formula  space group  functional  remark  result
Nb₂Sn₃Pb  Fdd2, no. 43  PBEsol  -  unit-cell volume (Z = 8) 1072 Å³
Nb₄N₃  Fmmm, no. 69  PBEsol  -  unit-cell volume (Z = 4) 326.6 Å³
KBe₄As₃  P4/mmm, no. 123  r2SCAN  -  unit-cell volume (8 atoms) 139.3 Å³; volume per atom 17.41 Å³
Ni₆NAsBi₂  Fm-3m, no. 225  PBEsol  -  unit-cell volume (40 atoms) 573.0 Å³
alpha-lithium iridate  -  PBE  -  unit-cell volume (24 atoms) 222.0 Å³; volume per atom 9.250 Å³
Co₆PdPtSi₈  R3, no. 146  PBE  -  unit-cell volume (hexagonal axes) 564.1 Å³; number of atoms in the cell 48
Cs3NaNb4O12  Im-3m  PBEsol  -  unit-cell volume (40 atoms) 535.8 Å³
Ir₂Si₃  P6₃/mmc, no. 194  r2SCAN  -  unit-cell volume 152.0 Å³; number of atoms in the cell 10
Mg9Zn2GaSe12  Cm  HSEsol  -  unit-cell volume 2424 Å³; number of atoms in the cell 96
CaAgZn  C2/m  r2SCAN  -  unit-cell volume (12 atoms) 262.0 Å³
Cs₂PbHfSe₄  P2/m, no. 10  SCAN+rVV10  -  unit-cell volume 253.4 Å³; number of formula units Z 1
TiBi₂AlO₆  R3, no. 146  PBEsol  -  unit-cell volume (hexagonal axes, Z = 3) 348.3 Å³
NiAu₄Sn₁₀  R-3m, no. 166  r2SCAN  -  unit-cell volume (hexagonal axes) 1090 Å³; number of formula units Z 3
CoNi₃S₄  P-43m, no. 215  PBEsol  -  unit-cell volume 126.3 Å³; number of formula units Z 1
Na2Au  I4/mcm  r2SCAN  -  unit-cell volume 299.2 Å³; number of atoms in the cell 12
Ni₅B₂  Cmmm, no. 65  PBEsol  -  unit-cell volume (14 atoms) 125.7 Å³
NaCa₂ReO₆  R-3, no. 148  r2SCAN  -  unit-cell volume (hexagonal axes) 382.5 Å³; number of atoms in the cell 30; volume per atom 12.75 Å³
TlMnF₄·H₂O  C2/c, no. 15  r²SCAN+U  -  unit-cell volume 910.1 Å³; number of formula units Z 8
Sc6AlN7  R-3  PET-OMat-S (machine-learned potential)  -  unit-cell volume (hexagonal axes, Z = 3) 468.2 Å³; volume per atom 11.15 Å³
PdBi₂  Pnnm, no. 58  PBEsol  -  unit-cell volume 156.3 Å³; number of atoms in the cell 6
Mg2Nb2O7  C2/m  r2SCAN  -  unit-cell volume (22 atoms) 295.8 Å³; volume per atom 13.44 Å³
Zr4Ge3Sn  P3m1  PET-OMat-S (machine-learned potential)  -  unit-cell volume 178.1 Å³; number of formula units Z 1; volume per atom 22.27 Å³
ordered Ga₀.₅Al₀.₅P₀.₇₅Sb₀.₂₅  R3m, no. 160  r2SCAN  -  unit-cell volume (hexagonal axes, 24 atoms) 538.4 Å³
CaGaNpCl₆  P-31c, no. 163  r²SCAN+U  -  unit-cell volume (Z = 2) 560.7 Å³; volume per atom 31.15 Å³
YZnSn  P6₃/mmc, no. 194  MACE-MPA-0 (machine-learned potential)  -  unit-cell volume 138.3 Å³; number of formula units Z 2
AgZrCl₆  C2/m, no. 12  r²SCAN+rVV10  -  unit-cell volume 407.0 Å³; number of formula units Z 2
CuSb2S4  Fd-3m  r2SCAN  -  unit-cell volume 1246 Å³; number of formula units Z 8
Y3Fe2Zn  P4/mmm  PBEsol  doubtful: it relaxed to a cell whose proportions differ from the given one's by over 8%  unit-cell volume 118.2 Å³; number of atoms in the cell 6
Ba3ScRhBi4  Cm  r2SCAN  -  unit-cell volume 5075 Å³; number of formula units Z 16; volume per atom 35.24 Å³
Y₂Zn₆Ge₃  P-62m, no. 189  PET-MAD-S 1.6 (machine-learned potential)  -  unit-cell volume 195.6 Å³; number of atoms in the cell 11
Sr3As2  Immm  CHGNet 0.3.0 (machine-learned potential)  -  unit-cell volume (10 atoms) 395.2 Å³
LiNiN  Pmma  r²SCAN+rVV10  -  unit-cell volume 63.66 Å³; number of formula units Z 2